First-principles data

Calculations on Ta2MnFeIr2Al2 (P-4m2) with PBEsol+SOC (remark: another spin order may be lower) yield a net moment of 0.95 μB/formula unit.